Computed values

CdAgLaSb₂ [No. 156], +4.5% shear, axes [112̄0] and [11̄00] by r2SCAN meta-GGA -> E(ε) − E(0) 5.730 meV per atom, shear component of the stress tensor 1.413 GPa
Ce₂NaRb₃Te₆ [No. 12] by r2SCAN shifted to the HSE06 gap + spin-orbit coupling -> RI at 589 nm (along b) 2.56, refractive index na at 589 nm 2.59, refractive index n for 589 nm light polarised normal to (001) 2.61
SnTlCaNa [No. 216] by r2SCAN meta-GGA -> cell volume per atom 28 Å³ per atom
Au₃Ag₂Ba [No. 63] by r2SCAN meta-GGA -> calculated density 11.01 g/cm³, formation energy ΔEcp relative to the most competing phases 39 meV per atom, E_coh 3.41 eV/atom, electronic density of states at the Fermi level N(EF) 0.34 per eV per atom
Zn₂Hg₂OF₆ [No. 227], T/K = 300 by r2SCAN meta-GGA -> median mean free path of heat-carrying phonons 15 nm, median group velocity of heat-carrying phonons 1.8 km/s, median τ of heat-carrying phonons 8.6 ps
Gd2IrPb [P4/mmm] by r2SCAN meta-GGA -> gadolinium 5d occupation number per atom 2.1, Gd 5d-band center vs. EF (occupied states) -2.61 eV, gadolinium 4f occupation number per atom 7.1, Gd 4f-band center vs. EF (occupied states) -5.49 eV, iridium 5d occupation number per atom 8.0, Ir 5d-band center vs. EF (occupied states) -2.81 eV
AlGa₄Cu [No. 140] by r2SCAN meta-GGA -> ρλ along the worst axis 13.0 ×10⁻¹⁶ Ω m²
La3Rh2Au2Ge4 [Immm] by r2SCAN meta-GGA -> cell volume per atom 21 Å³ per atom
NiPdAg2O4 [P2/m], +2% biaxial strain in the (001) plane by r2SCAN meta-GGA -> cell volume per atom 13 Å³ per atom
Sn₄Zn₃PdSr₂ [No. 115] by r2SCAN meta-GGA -> C_abs/V of a small sphere in water (400–700 nm) 16 μm²/μm³, C_abs/V of a small sphere in water (700–1350 nm) 7.1 μm²/μm³
AuPd₅P [No. 123] by r2SCAN meta-GGA -> intraband plasma frequency 5.22 eV, rms electron group velocity at EF 6.12 ×10⁵ m/s, ρ0 × λ 11.9 ×10⁻¹⁶ Ω m², minimum plasma energy ħω_p 4.52 eV, maximum plasma frequency 5.54 eV, resistivity–mean free path product along the best axis 10.8 ×10⁻¹⁶ Ω m²
Ba4AuZn3 [Pmm2] by r2SCAN meta-GGA -> DOS at the Fermi level (SOC included) 0.89 per eV per atom
In₃Ca₂ [No. 43] by r2SCAN meta-GGA -> Re(ε) at 633 nm -14, ε2 at 633 nm 20
IrBiS [No. 198], sulfur-site phosphorus, optimal growth conditions for forming the defect by r2SCAN with HSE06 band edges -> defect formation energy of the 0 charge state for EF at the valence band edge 1.69 eV, defect formation energy of the -1 charge state for EF at the valence band edge 1.71 eV
ScAg₂YO₄ [No. 164], hole transport by r2SCAN + spin-orbit coupling -> thermopower S with 1e+18 carriers/cm³ at 600 K 830 μV/K, thermopower S with 1e+19 carriers/cm³ at 600 K 631 μV/K, thermopower S with 1e+20 carriers/cm³ at 600 K 433 μV/K, thermopower S with 1e+21 carriers/cm³ at 600 K 238 μV/K
Al₃IrRhNiZr₃ [No. 174] by r2SCAN meta-GGA -> C_abs/V of a small sphere in water (400–700 nm) 13 μm²/μm³, C_abs/V of a small sphere in water (700–1350 nm) 4.1 μm²/μm³
VLaB₄ [No. 191] by r2SCAN meta-GGA -> absolute value of eQV_zz/h at the vanadium nucleus 0.894 MHz, highest ν_NQR(V) 0.192 MHz, electric field gradient Vzz at B 0.39 ×10²¹ V/m², EFG asymmetry (B) 0.00, absolute value of eQV_zz/h at the boron nucleus 0.385 MHz, highest ν_NQR(B) 0.193 MHz
AlInZnF₆ [No. 74] by r2SCAN meta-GGA -> average QTAIM charge of Zn 1.54 e, average QTAIM charge of In 0.95 e, average QTAIM charge of Al 2.64 e, average QTAIM charge of F -0.85 e
CaGeO₃ (calcium metagermanate) [No. 15] by r2SCAN meta-GGA -> elongation ratio of the Wulff shape 1.25, flatness of the equilibrium crystal shape 1.14, relative area of the most exposed facet family in the Wulff construction 26 %, surface energy weighted by Wulff facet area fractions 0.839 J/m², formation energy of a 5 nm nanoparticle -2.399 eV/atom, sphericity of the equilibrium crystal shape 0.91
SnNa₂Br₄ [No. 65], neutral vacant bromine site (4-fold site), 28-atom simulation cell, with respect to the elemental phases by DFT (PBEsol) -> energy of formation 2.9 eV
Ni₂Te₃O₈ [No. 15], (1 0 0) slab, outermost layer a half layer of O, subsurface a half layer of Te, a half layer of O and O, from the bulk band edges by r2SCAN+U -> surface electron affinity (EA) 2.3 eV
Ni4CuZn [Cmmm] by r2SCAN meta-GGA -> logarithmic volume derivative of the magnetic moment 2.18, inverse volume compressibility 185 GPa
Ru₃Co₃Ta₂ [No. 47] by r2SCAN meta-GGA -> shear modulus 122 GPa, elastic modulus (E) 310 GPa, Poisson's ratio ν 0.27, calculated density 13 g/cm³, inverse volume compressibility 228 GPa, AU 0.83
cubic LaAlO₃ (110)/tetragonal CuGaSe₂ (110) interface by r2SCAN+rVV10 -> ideal work of separation 1.35 J/m², shortest nearest-neighbor distance across the interface 1.88 Å, interfacial dipole -1.61 eV
Au₉PdMn₂ [No. 123] by r2SCAN meta-GGA -> manganese 3d occupation number per atom 5.4, Mn 3d-band center vs. EF (occupied states) -3.78 eV, palladium 4d occupation number per atom 9.5, Pd 4d-band center vs. EF (occupied states) -2.11 eV, gold 5d occupation number per atom 9.7, Au 5d-band center vs. EF (occupied states) -4.60 eV
Pa₃CeK₃Se₈ [No. 166] by r2SCAN+rVV10 -> potassium 3p occupation number per atom 6.0, K 3p-band center vs. EF (occupied states) -15.16 eV, cerium 5d occupation number per atom 1.8, cerium 4f occupation number per atom 1.2, Ce 4f-band center vs. EF (occupied states) -0.78 eV, protactinium 6d occupation number per atom 2.4
Tc₂AmO₈ [No. 164] by r2SCAN+rVV10 -> lightness (L*) 48, redness (a*) -10, CIE 1976 b* coordinate 2, chroma C* 10
Na₃MnF₆ (sodium hexafluoromanganate(III)) [No. 14] by r2SCAN+U (remark: the magnetic order is undecided) -> max. atomic moment 3.29 μ_B, magnetisation μ0M 0.38 T, min(E_non-FM) − EFM 0.0 meV per magnetic atom
RhAc₂YO₇ [No. 63] by r2SCAN meta-GGA (remark: the magnetic order is undecided) -> max. atomic moment 0.84 μ_B, magnetisation μ0M 0.15 T, Fermi-level spin polarization magnitude 100 %, min(E_non-FM) − EFM 2.9 meV per magnetic atom
SnInMg₂Sr [No. 107] by r2SCAN meta-GGA -> average DOS within approximately ±0.2 eV of the Fermi level 0.234 states/eV per atom, intraband plasma frequency ωp (isotropic average) 4.017 eV, in-plane Drude plasma frequency 4.540 eV, intraband plasma frequency ωp (E ∥ c) 2.679 eV, bulk resistivity × MFP, directional mean 26.76 10⁻¹⁶ Ω m², ρλ perpendicular to the c-axis 21.11 10⁻¹⁶ Ω m²
Ga₂K₂As₃ [No. 14] by r2SCAN+rVV10 -> formation energy from the elements -0.6 eV/atom
C₆H₁₆CoN₁₀O₈ [No. 2] by r2SCAN+rVV10 -> calculated band gap Eg 1.9 eV